Simulation summary

With r2SCAN + spin-orbit coupling, we obtain for electrons in C14H8Li2O4 (P21/c) a Seebeck coefficient at 300 K (doping 1e+18 per cm³) of -693 μV/K, a Seebeck coefficient at 300 K (doping 1e+19 per cm³) of -495 μV/K, a Seebeck coefficient at 300 K (doping 1e+20 per cm³) of -298 μV/K and a Seebeck coefficient at 300 K (doping 1e+21 per cm³) of -108 μV/K. Calculations on InNbO4 (indium orthoniobate) (Cmcm) with DFT (r2SCAN) yield an energy above hull of 137 meV/atom, a cohesive energy of 5.74 eV/atom and a density of 5.09 g/cm³. With r2SCAN+D4, we obtain for TlLi2AsO4 (I-42m) a static dielectric constant of 11.8. With r2SCAN+rVV10, we obtain for Cl3AsF6 (P2_1/c) an energy above hull of 0.0 meV/atom, a cohesive energy of 2.79 eV/atom and a density of 2.88 g/cm³. With r2SCAN+SOC, we obtain for Ag4RbFr3 (Pmmm) a volume of 43.3 Å³ per atom. With DFT (r2SCAN), we obtain for IrRu2Y3 (P4/mmm) a shear modulus of 53.8 GPa, a Young's modulus of 141 GPa, a Poisson ratio of 0.31, a density of 9.33 g/cm³, a hydrostatic bulk modulus of 127 GPa and a universal anisotropy index of 0.14. Calculations on CaCd2Al (Cmcm) with DFT (r2SCAN) yield a shear modulus of 34 GPa and a Young's modulus of 85 GPa. Calculations on cubic antiperovskite Mg3NSb (-1.6% isotropic strain within the (001) plane) with SevenNet-0 (machine-learned potential) yield a volume of 16.6 Å³ per atom.